Formula  System  Method  Absolute Seebeck coefficient S(T = 900 K) at doping level N = 1e+18 cm⁻³ [μV K⁻¹]  Absolute Seebeck coefficient S(T = 900 K) at doping level N = 1e+19 cm⁻³ [μV K⁻¹]  Absolute Seebeck coefficient S(T = 900 K) at doping level N = 1e+20 cm⁻³ [μV K⁻¹]  Absolute Seebeck coefficient S(T = 900 K) at doping level N = 1e+21 cm⁻³ [μV K⁻¹]
rubidium-intercalated graphite (RbC8)  conduction electrons  HSE06+SOC  -16  -16  -16  -14